Computed values

| formula | space group | method | result |
|---|---|---|---|
| K2GaPb6 | P-3m1 | DFT (r2SCAN) | volume of the conventional unit cell (Z = 1) 292.5 Å³; volume per atom 32.50 Å³ |
| SrCa3S4 | P4/mmm | vdW-DF2 | cell volume V 207.0 Å³; number of atoms in the cell 8; volume per atom 25.88 Å³ |
| K2Ta3S6 | P63/mcm | DFT (r2SCAN) | unit cell volume (Z = 2) 472.8 Å³ |
| W3Re | R-3m | DFT-LDA | unit-cell volume (hexagonal axes, 12 atoms) 181.2 Å³ |